Calculated properties

| crystal | space group | case | functional | result |
|---|---|---|---|---|
| Sr<sub>6</sub>TeSe<sub>3</sub>S<sub>2</sub> | C2/m, No. 12 | holes | HSE06 with spin–orbit coupling | S (900 K, doping 1e+18 cm⁻³) 605 uV/K; S (900 K, doping 1e+19 cm⁻³) 407 uV/K; S (900 K, doping 1e+20 cm⁻³) 219 uV/K; S (900 K, doping 1e+21 cm⁻³) 73 uV/K |
| Cd<sub>2</sub>SnGeP<sub>4</sub> | I-4, No. 82 | n-type carriers | HSE06 with spin–orbit coupling | S (900 K, doping 1e+18 cm⁻³) -366 uV/K; S (900 K, doping 1e+19 cm⁻³) -190 uV/K; S (900 K, doping 1e+20 cm⁻³) -126 uV/K |